At the a hydrogen-like model (on r²SCAN's band mass) level, Znᵢ in Y₄C₇ (space group #14) (remark: a hydrogen-like estimate) shows a donor level below the CBM of 0.00 eV and a depth of the deepest CTL from the closest band edge of 0.01 eV. According to r²SCAN, against HSE06's band edges, Hᵢ in chalcopyrite BeGeAs₂ has a donor level below the CBM of 0.34 eV, an acceptor ionisation energy (EA − EV) of 0.95 eV, a depth of the deepest CTL from the closest band edge of 0.34 eV and a H⁺ interstitial formation energy at the valence band edge of 1.48 eV.